formula  space group  functional  result
rhombohedral Sr2HgI4  R-3m, No. 166  r2SCAN+rVV10  cell volume V (hexagonal axes, 21 atoms) 945.8 Å³; volume per atom 45.04 Å³
rhombohedral ordered Sc0.5Ga0.5N  R3m, No. 160  DFT-PBE  unit cell volume (hexagonal axes) 160.6 Å³; number of atoms in the cell 12
rhombohedral Ba2HgO3  R-3m, No. 166  DFT (r2SCAN)  cell volume V (hexagonal axes, Z = 3) 409.5 Å³
monoclinic Cu3Fe2Co  Pm, No. 6  DFT-PBEsol  cell volume 67.43 Å³; number of atoms in the cell 6; volume per atom 11.24 Å³
triclinic Ca3Bi3As2PSe2S  P1, No. 1  hybrid DFT (HSE06)  conventional cell volume 315.9 Å³; number of formula units Z 1; volume per atom 26.32 Å³
Ca12Hf5GeO24  P2/m  DFT (r2SCAN)  volume of the conventional unit cell 541.0 Å³; number of atoms in the cell 42; volume per atom 12.88 Å³
trigonal ordered Y3CdAl0.5Ga0.5S7  P3, No. 143  DFT (LDA)  unit-cell volume 475.5 Å³; number of atoms in the cell 24; volume per atom 19.81 Å³
monoclinic Cs16LiCu15Se16  C2/m, No. 12  HSEsol  unit-cell volume (96 atoms) 3120 Å³